Calculated properties

AgFe4F14 in C2/c was studied in r2SCAN+U, where its largest altermagnetic splitting equals 0.05 eV, its mean altermagnetic splitting equals 0.010 eV and its lead of the best altermagnetic order over the best other equals 16.5 meV per magnetic atom.